At the r2SCAN level, Sr2In7Ge (P-4m2) shows an energy above hull (E_hull) of 48 meV atom⁻¹, an E_coh of 2.79 eV per atom, a DOS at the Fermi level of 0.21 per eV per atom, a bare linear specific-heat coefficient γ_b of 4.8 mJ/(mol K²) and a calculated density of 6.09 g/cm^3. At the r2SCAN level, Sc6MgZr (P4/mmm) shows an energy above hull (E_hull) of 62 meV atom⁻¹, an E_coh of 3.90 eV per atom, a DOS at the Fermi level of 1.35 per eV per atom, a bare linear specific-heat coefficient γ_b of 25.52 mJ/(mol K²) and a calculated density of 3.27 g/cm^3. At the r2SCAN level, YPdGe (Imm2) shows an energy above hull (E_hull) of 0.0 meV atom⁻¹, an E_coh of 5.08 eV per atom, a DOS at the Fermi level of 0.36 per eV per atom, a bare linear specific-heat coefficient γ_b of 2.58 mJ/(mol K²) and a calculated density of 7.63 g/cm^3. At the r²SCAN+rVV10 level, Ag2PoAt (P-1) shows an energy above hull (E_hull) of 64 meV atom⁻¹, a DOS at the Fermi level of 0.06 per eV per atom, a bare linear specific-heat coefficient γ_b of 0.52 mJ/(mol K²), a calculated density of 8.50 g/cm^3 and an energy of formation including the spin-orbit interaction of 0.035 eV per atom. At the r2SCAN level, MnFeAl2 (I4/mmm) shows an energy above hull (E_hull) of 0.0 meV atom⁻¹, an E_coh of 4.06 eV per atom, a DOS at the Fermi level of 0.47 per eV per atom, a bare linear specific-heat coefficient γ_b of 4.44 mJ/(mol K²) and a calculated density of 5.11 g/cm^3. At the r2SCAN level, Pd2SnAs (P21/c) shows an energy above hull (E_hull) of 47 meV atom⁻¹, an E_coh of 3.99 eV per atom, a DOS at the Fermi level of 0.39 per eV per atom, a bare linear specific-heat coefficient γ_b of 3.72 mJ/(mol K²), a calculated density of 9.17 g/cm^3 and an energy of formation including the spin-orbit interaction of -0.403 eV per atom. At the r²SCAN+rVV10 level, PdSb4 (P21/c) shows an energy above hull (E_hull) of 79 meV atom⁻¹, an E_coh of 3.26 eV per atom, a DOS at the Fermi level of 0.35 per eV per atom, a bare linear specific-heat coefficient γ_b of 4.20 mJ/(mol K²), a calculated density of 7.49 g/cm^3 and an energy of formation including the spin-orbit interaction of -0.130 eV per atom. According to r2SCAN, BaLa2MnN4 (Cmcm) has an energy above hull (E_hull) of 52 meV atom⁻¹, an E_coh of 5.16 eV per atom, a DOS at the Fermi level of 0.12 per eV per atom, a bare linear specific-heat coefficient γ_b of 2.24 mJ/(mol K²) and a calculated density of 6.16 g/cm^3. According to r2SCAN, CeBC (P212121) has an energy above hull (E_hull) of 57 meV atom⁻¹, an E_coh of 6.42 eV per atom, a DOS at the Fermi level of 0.61 per eV per atom, a bare linear specific-heat coefficient γ_b of 4.32 mJ/(mol K²) and a calculated density of 6.29 g/cm^3. At the r2SCAN level, Sc2PdGa (P4/mmm) shows an energy above hull (E_hull) of 3 meV atom⁻¹, an E_coh of 4.54 eV per atom, a DOS at the Fermi level of 0.47 per eV per atom, a bare linear specific-heat coefficient γ_b of 4.44 mJ/(mol K²) and a calculated density of 6.03 g/cm^3. At the r²SCAN+rVV10 level, NaCl-type lanthanum monoselenide (LaSe) shows an energy above hull (E_hull) of 0.0 meV atom⁻¹, an E_coh of 5.74 eV per atom, a DOS at the Fermi level of 0.62 per eV per atom, a bare linear specific-heat coefficient γ_b of 2.92 mJ/(mol K²) and a calculated density of 6.44 g/cm^3. Experiment gives it a cohesive energy of 1062 kJ/mol, or 5.503 eV per atom (extrapolated to 0 K from high temperature, Knudsen effusion mass spectrometry) and a Sommerfeld coefficient of 4.4 mJ/(mol K²) (NaCl type, separated from specific heat at medium temperatures). According to r2SCAN, Ir2Cu (P-3m1) has an energy above hull (E_hull) of 63 meV atom⁻¹, an E_coh of 5.98 eV per atom, a DOS at the Fermi level of 0.69 per eV per atom, a bare linear specific-heat coefficient γ_b of 4.89 mJ/(mol K²), a calculated density of 18.38 g/cm^3 and an energy of formation including the spin-orbit interaction of 0.055 eV per atom. According to r2SCAN, NaPt3O6 (Cmmm) has an energy above hull (E_hull) of 0.0 meV atom⁻¹, an E_coh of 4.38 eV per atom, a DOS at the Fermi level of 0.16 per eV per atom, a bare linear specific-heat coefficient γ_b of 3.7 mJ/(mol K²), a calculated density of 10.12 g/cm^3 and an energy of formation including the spin-orbit interaction of -0.880 eV per atom. According to r2SCAN, Y3Mg3Pt2Cu (P-62m) has an energy above hull (E_hull) of 0.0 meV atom⁻¹, an E_coh of 4.39 eV per atom, a DOS at the Fermi level of 0.75 per eV per atom, a bare linear specific-heat coefficient γ_b of 16.02 mJ/(mol K²), a calculated density of 6.91 g/cm^3 and an energy of formation including the spin-orbit interaction of -0.738 eV per atom. According to r²SCAN+U, ZnCoIrO6 (P-31c) has an energy above hull (E_hull) of 133 meV atom⁻¹, a DOS at the Fermi level of 0.40 per eV per atom, a bare linear specific-heat coefficient γ_b of 8.46 mJ/(mol K²), a calculated density of 7.50 g/cm^3 and an energy of formation including the spin-orbit interaction of -0.997 eV per atom. According to r2SCAN, Cu6CoSnS8 (F-43m) has an energy above hull (E_hull) of 29 meV atom⁻¹, an E_coh of 3.82 eV per atom, a DOS at the Fermi level of 0.70 per eV per atom, a bare linear specific-heat coefficient γ_b of 26.4 mJ/(mol K²), a calculated density of 4.65 g/cm^3 and an energy of formation including the spin-orbit interaction of -0.379 eV per atom.